DFT results

Calculations on orthorhombic CaHfO3 with r²SCAN, quasi-harmonic to first order yield a r²SCAN linear thermal expansion coefficient αc at 300 K of 12.2 ×10⁻⁶ K⁻¹. In experiments on it, the linear thermal expansion coefficient is 7 10⁻⁶/K (283 to 1573 K).